DFT results

Q: What does r²SCAN give for Cu4P (space group No. 121)?
A: The PDOS(EF) of copper 3d orbitals per eV per atom of Cu is 0.050 and the PDOS(EF) of phosphorus 3p orbitals per eV per atom of P is 0.13.

Q: What does r²SCAN give for Al6BaPt4 (space group No. 187)?
A: The PDOS(EF) of barium 5d orbitals per eV per atom of Ba is 0.35, the PDOS(EF) of platinum 5d orbitals per eV per atom of Pt is 0.18 and the PDOS(EF) of aluminum 3p orbitals per eV per atom of Al is 0.31.

Task: estimate the r²SCAN result for Bi2CuZr6 (space group No. 189).
Answer: PDOS(EF) of zirconium 4d orbitals per eV per atom of Zr 0.98, PDOS(EF) of copper 3d orbitals per eV per atom of Cu 0.29, PDOS(EF) of bismuth 6s orbitals per eV per atom of Bi 0.010 and PDOS(EF) of bismuth 6p orbitals per eV per atom of Bi 0.074

Task: estimate the r2SCAN+rVV10 result for La8IrAs3Te4 (space group R-3m).
Answer: PDOS(EF) of tellurium 5p orbitals per eV per atom of Te 0.066

Q: What does r²SCAN give for SrPdAl3 (space group Cmcm)?
A: The PDOS(EF) of strontium 4d orbitals per eV per atom of Sr is 0.32, the PDOS(EF) of palladium 4d orbitals per eV per atom of Pd is 0.14 and the PDOS(EF) of aluminum 3p orbitals per eV per atom of Al is 0.26.

Task: estimate the r²SCAN result for InLaPt2Si (space group No. 129).
Answer: PDOS(EF) of lanthanum 5d orbitals per eV per atom of La 0.83, PDOS(EF) of lanthanum 4f orbitals per eV per atom of La 0.088, PDOS(EF) of platinum 5d orbitals per eV per atom of Pt 0.34, PDOS(EF) of indium 5s orbitals per eV per atom of In 0.037, PDOS(EF) of indium 5p orbitals per eV per atom of In 0.63 and PDOS(EF) of silicon 3p orbitals per eV per atom of Si 0.46

Task: estimate the r²SCAN result for Cu2KP2Sc (space group No. 164).
Answer: PDOS(EF) of scandium 3d orbitals per eV per atom of Sc 0.61, PDOS(EF) of copper 3d orbitals per eV per atom of Cu 0.045 and PDOS(EF) of phosphorus 3p orbitals per eV per atom of P 0.11

Task: estimate the r²SCAN result for Ga3Ni2Ti3 (space group No. 189).
Answer: PDOS(EF) of titanium 3d orbitals per eV per atom of Ti 1.04, PDOS(EF) of nickel 3d orbitals per eV per atom of Ni 0.53, PDOS(EF) of gallium 4s orbitals per eV per atom of Ga 0.028 and PDOS(EF) of gallium 4p orbitals per eV per atom of Ga 0.17

Q: What does r²SCAN give for ordered Ti3Ga0.75Al0.25 (space group No. 123)?
A: The PDOS(EF) of titanium 3d orbitals per eV per atom of Ti is 0.98, the PDOS(EF) of gallium 4s orbitals per eV per atom of Ga is 0.013, the PDOS(EF) of gallium 4p orbitals per eV per atom of Ga is 0.18 and the PDOS(EF) of aluminum 3p orbitals per eV per atom of Al is 0.16.

Q: What does r²SCAN give for Ru5SnTi4 (space group No. 123)?
A: The PDOS(EF) of titanium 3d orbitals per eV per atom of Ti is 0.19, the PDOS(EF) of ruthenium 4d orbitals per eV per atom of Ru is 0.085, the PDOS(EF) of tin 5s orbitals per eV per atom of Sn is 0.005 and the PDOS(EF) of tin 5p orbitals per eV per atom of Sn is 0.034.

Q: What does r²SCAN give for Ca4Zn (space group No. 114)?
A: The PDOS(EF) of calcium 3d orbitals per eV per atom of Ca is 0.63 and the PDOS(EF) of zinc 3d orbitals per eV per atom of Zn is 0.005.

Q: What does r2SCAN+rVV10 give for GeSb5Y8 (space group No. 82)?
A: The PDOS(EF) of yttrium 4d orbitals per eV per atom of Y is 0.88, the PDOS(EF) of germanium 4s orbitals per eV per atom of Ge is 0.006, the PDOS(EF) of germanium 4p orbitals per eV per atom of Ge is 0.15, the PDOS(EF) of antimony 5s orbitals per eV per atom of Sb is 0.007 and the PDOS(EF) of antimony 5p orbitals per eV per atom of Sb is 0.11.

Q: What does r²SCAN give for AlTaTi (space group No. 62)?
A: The PDOS(EF) of titanium 3d orbitals per eV per atom of Ti is 0.87, the PDOS(EF) of tantalum 5d orbitals per eV per atom of Ta is 0.72 and the PDOS(EF) of aluminum 3p orbitals per eV per atom of Al is 0.26.

Q: What does r²SCAN give for Mg2Pd9Te (space group No. 123)?
A: The PDOS(EF) of palladium 4d orbitals per eV per atom of Pd is 0.91, the PDOS(EF) of tellurium 5s orbitals per eV per atom of Te is 0.022 and the PDOS(EF) of tellurium 5p orbitals per eV per atom of Te is 0.56.

Q: What does r²SCAN give for HfPd3Pt4 (space group No. 71)?
A: The PDOS(EF) of hafnium 5d orbitals per eV per atom of Hf is 0.12, the PDOS(EF) of palladium 4d orbitals per eV per atom of Pd is 0.44 and the PDOS(EF) of platinum 5d orbitals per eV per atom of Pt is 0.72.

Q: What does r²SCAN give for AsBCrO (space group No. 26)?
A: The PDOS(EF) of chromium 3d orbitals per eV per atom of Cr is 0.25, the PDOS(EF) of boron 2p orbitals per eV per atom of B is 0.033, the PDOS(EF) of arsenic 4s orbitals per eV per atom of As is 0.032, the PDOS(EF) of arsenic 4p orbitals per eV per atom of As is 0.16 and the PDOS(EF) of oxygen 2p orbitals per eV per atom of O is 0.008.

Task: estimate the r²SCAN result for MgPtSrZn2 (space group No. 44).
Answer: PDOS(EF) of strontium 4d orbitals per eV per atom of Sr 0.55, PDOS(EF) of platinum 5d orbitals per eV per atom of Pt 0.15 and PDOS(EF) of zinc 3d orbitals per eV per atom of Zn 0.007

Q: What does r²SCAN give for Pd6Te (space group R-3m)?
A: The PDOS(EF) of palladium 4d orbitals per eV per atom of Pd is 0.61, the PDOS(EF) of tellurium 5s orbitals per eV per atom of Te is 0.086 and the PDOS(EF) of tellurium 5p orbitals per eV per atom of Te is 0.49.

Task: estimate the r²SCAN result for AsSc2Zn (space group No. 38).
Answer: PDOS(EF) of scandium 3d orbitals per eV per atom of Sc 1.01, PDOS(EF) of zinc 3d orbitals per eV per atom of Zn 0.018, PDOS(EF) of arsenic 4s orbitals per eV per atom of As 0.004 and PDOS(EF) of arsenic 4p orbitals per eV per atom of As 0.054

Task: estimate the r²SCAN result for Ir2RhY4 (space group No. 166).
Answer: PDOS(EF) of yttrium 4d orbitals per eV per atom of Y 0.45, PDOS(EF) of rhodium 4d orbitals per eV per atom of Rh 0.12 and PDOS(EF) of iridium 5d orbitals per eV per atom of Ir 0.13

Q: What does r²SCAN give for CaMg5 (space group P6/mmm)?
A: The PDOS(EF) of calcium 3d orbitals per eV per atom of Ca is 0.94.

Q: What does r²SCAN give for AlMg (space group No. 63)?
A: The PDOS(EF) of aluminum 3p orbitals per eV per atom of Al is 0.43.

Q: What does r²SCAN give for In2La4Ru (space group No. 11)?
A: The PDOS(EF) of lanthanum 5d orbitals per eV per atom of La is 0.68, the PDOS(EF) of lanthanum 4f orbitals per eV per atom of La is 0.086, the PDOS(EF) of ruthenium 4d orbitals per eV per atom of Ru is 0.41, the PDOS(EF) of indium 5s orbitals per eV per atom of In is 0.020 and the PDOS(EF) of indium 5p orbitals per eV per atom of In is 0.52.

Task: estimate the r²SCAN result for AgRhSc6 (space group No. 139).
Answer: PDOS(EF) of scandium 3d orbitals per eV per atom of Sc 0.61, PDOS(EF) of rhodium 4d orbitals per eV per atom of Rh 0.14 and PDOS(EF) of silver 4d orbitals per eV per atom of Ag 0.072